DFT results

Q: What does r2SCAN meta-GGA give for Bi4O5F2 (space group P21)?
A: The energy above hull (E_hull) is 22 meV atom⁻¹, the cohesive energy E_c is 3.90 eV/atom, the ρ is 8.04 g/cc and the spin-orbit-corrected formation energy per atom is -1.460 eV/atom.

Task: estimate the r2SCAN meta-GGA result for AgCa3Sr (space group No. 11).
Answer: energy above hull (E_hull) 53 meV atom⁻¹, cohesive energy E_c 2.27 eV/atom and ρ 2.66 g/cc

Task: estimate the r2SCAN+U result for Na4Ni(P2O7)F2 (space group Imma).
Answer: energy above hull (E_hull) 0.0 meV atom⁻¹ and ρ 2.95 g/cc

Task: estimate the r2SCAN+rVV10 result for Nd2PaRb2S6 (space group No. 12) (remark: 4f levels left out).
Answer: energy above hull (E_hull) 27 meV atom⁻¹, ρ 4.27 g/cc, net magnetic moment excluding 4f moments 1 μB per formula unit and spin-orbit-corrected formation energy per atom -2.046 eV/atom

As measured, YIn3S6 (orthorhombic, Pbam) has a density of 4.38 g/cm³ (directly measured density).
Task: estimate the r2SCAN meta-GGA result for YIn3S6 (space group P21/m).
Answer: energy above hull (E_hull) 34 meV atom⁻¹, cohesive energy E_c 4.05 eV/atom and ρ 4.78 g/cc

Task: estimate the r2SCAN+U+rVV10 result for Cs3I8Mn2Rb (space group No. 164).
Answer: energy above hull (E_hull) 75 meV atom⁻¹, ρ 3.85 g/cc and spin-orbit-corrected formation energy per atom -1.309 eV/atom

Q: What does r2SCAN meta-GGA give for NO3Sc3 (space group No. 11)?
A: The energy above hull (E_hull) is 89 meV atom⁻¹, the cohesive energy E_c is 6.92 eV/atom and the ρ is 4.07 g/cc.

Task: estimate the r2SCAN meta-GGA result for AuS2Sc (space group No. 15).
Answer: energy above hull (E_hull) 43 meV atom⁻¹, cohesive energy E_c 4.71 eV/atom, ρ 5.83 g/cc and spin-orbit-corrected formation energy per atom -1.361 eV/atom

Q: What does r2SCAN+U give for K2Sr2PuO6 (space group C2/m)?
A: The energy above hull (E_hull) is 48 meV atom⁻¹ and the ρ is 4.73 g/cc.

Task: estimate the r2SCAN meta-GGA result for KLaP2S6 (space group No. 14).
Answer: energy above hull (E_hull) 0.0 meV atom⁻¹, cohesive energy E_c 4.13 eV/atom and ρ 2.89 g/cc

Task: estimate the r2SCAN+rVV10 result for Br2F8Ni (space group No. 2).
Answer: energy above hull (E_hull) 90 meV atom⁻¹, cohesive energy E_c 2.59 eV/atom and ρ 3.68 g/cc

Q: What does r2SCAN+rVV10 give for Br8In3NaTl4 (space group No. 166)?
A: The energy above hull (E_hull) is 56 meV atom⁻¹, the cohesive energy E_c is 2.82 eV/atom, the ρ is 5.48 g/cc and the spin-orbit-corrected formation energy per atom is -0.878 eV/atom.

In the lab, CoSO4 (high-temperature orthorhombic, Pnma) shows a density of 3.77 g/cm³ (powder, 298 K).
Task: estimate the r2SCAN+U result for cobalt sulfate (CoSO4) (space group No. 82).
Answer: energy above hull (E_hull) 49 meV atom⁻¹ and ρ 2.80 g/cc

Task: estimate the r2SCAN+rVV10 result for Cl7InMg2Rb2 (space group No. 139).
Answer: energy above hull (E_hull) 25 meV atom⁻¹, cohesive energy E_c 3.49 eV/atom and ρ 3.05 g/cc

Q: What does r2SCAN meta-GGA give for CsK2O5Pu (space group No. 71)?
A: The energy above hull (E_hull) is 0.0 meV atom⁻¹, the cohesive energy E_c is 4.49 eV/atom, the ρ is 5.19 g/cc and the spin-orbit-corrected formation energy per atom is -2.348 eV/atom.

Task: estimate the r2SCAN meta-GGA result for elpasolite cesium sodium yttrium fluoride.
Answer: energy above hull (E_hull) 0.0 meV atom⁻¹, cohesive energy E_c 4.79 eV/atom and ρ 4.44 g/cc